trigonal SnGe4Si7 in P3m1, #156 by HSE → unit cell volume 264.6 Å³, number of formula units Z 1
hexagonal AlYCO in P63mc, #186 by r²SCAN → volume of the unit cell 107.0 Å³, number of atoms in the cell 8
tetragonal AlOs2Ta5 in I4/mmm, #139 by GGA-PBE → unit cell volume (32 atoms) 535.4 Å³
tetragonal Ga2NiCoGe2 in P-4m2, #115 by GGA-PBEsol → cell volume V 84.69 Å³, number of atoms in the cell 6
monoclinic Rh2Y5O12 in C2/m, #12 by HSE → unit cell volume 493.2 Å³, number of formula units Z 2, volume per atom 12.98 Å³
rhombohedral AlGaIn6As8 in R3m, #160 by r²SCAN → volume of the conventional unit cell (hexagonal axes) 1298 Å³, number of formula units Z 3, volume per atom 27.04 Å³
orthorhombic K2O2 in Cmce, #64 by rVV10 → unit cell volume 303.4 Å³, number of formula units Z 4, volume per atom 18.96 Å³
pyrite-type CoPS by r²SCAN → unit cell volume (Z = 4) 157.9 Å³
cubic LiS in Fm-3m, #225 by PET-OMat-S (machine-learned potential) → cell volume V 129.0 Å³, number of atoms in the cell 8, volume per atom 16.12 Å³
tetragonal La2AsSb in P4/mmm, #123 by r²SCAN → unit-cell volume 130.6 Å³, number of formula units Z 1, volume per atom 32.66 Å³
orthorhombic Co3La2 in Cmce, #64 by GGA-PBE → unit cell volume 383.8 Å³, number of formula units Z 4
hexagonal W3MoSe8 in P-6m2, #187 by r²SCAN+rVV10 → unit cell volume 270.7 Å³, number of formula units Z 1